DFT results

We ran r2SCAN with HSE06 band edges on P vacancy in MgSiAsP (I212121) (remark: further charges may be stable) and found that its zero-phonon line for electron capture in charge state +1 is 1.04 eV and its avg. phonon energy (e⁻ capture at q = +1) is 20 meV. When substitutional magnesium on the antimony site in orthorhombic SbP5O14 (Pnma) is calculated with r2SCAN with HSE06 band edges (remark: further charges may be stable), the zero-phonon line for electron capture in charge state 0 is 4.56 eV, the relaxation energy for electron capture in charge state 0 is 1.62 eV, the avg. phonon energy (e⁻ capture at q = 0) is 86 meV, the classical barrier for nonradiative electron capture in the 0 charge state is 1.34 eV, the PL peak position for radiative electron capture by the 0 charge state is 2.94 eV and the 300 K emission peak width (FWHM) for capture of a CBM electron by the 0 charge state is 0.91 eV. We ran r2SCAN+rVV10 with HSE06 band edges on Ho on Th's site in Rb2SrThS4 (P2/m) and found that its zero-phonon line for electron capture in charge state 0 is 2.32 eV, its relaxation energy for electron capture in charge state 0 is 0.64 eV, its avg. phonon energy (e⁻ capture at q = 0) is 21 meV, its S (Huang–Rhys, lower bound) for e⁻ capture at q = 0 is 30.4, its classical barrier for nonradiative electron capture in the 0 charge state is 1.10 eV and its PL peak position for radiative electron capture by the 0 charge state is 1.68 eV. We ran r2SCAN with HSE06 band edges on substitutional iron on the silicon site in sanbornite (barium disilicate) (remark: further charges may be stable) and found that its zero-phonon line for electron capture in charge state 0 is 4.25 eV, its relaxation energy for electron capture in charge state 0 is 1.58 eV, its avg. phonon energy (e⁻ capture at q = 0) is 79 meV, its PL peak position for radiative electron capture by the 0 charge state is 2.67 eV and its 300 K emission peak width (FWHM) for capture of a CBM electron by the 0 charge state is 0.87 eV.